Ag3CoSc4 in P4/mmm / r²SCAN / volume per atom 18.9 Å3/atom
orthorhombic perovskite NaO3U / r²SCAN / calculated min. direct gap 1.62 eV
Ir2RuV in Ama2, 193Ir Mössbauer parameters / r²SCAN / average isomer shift relative to Ir metal 1.00 mm/s
BaO5Sr4 in C2/m, conduction electrons / HSE06 + spin-orbit coupling / S at carrier concentration 1e+18 cm⁻³ and T = 300 K -493 μV/K / S at carrier concentration 1e+19 cm⁻³ and T = 300 K -302 μV/K / S at carrier concentration 1e+20 cm⁻³ and T = 300 K -138 μV/K / S at carrier concentration 1e+21 cm⁻³ and T = 300 K -38 μV/K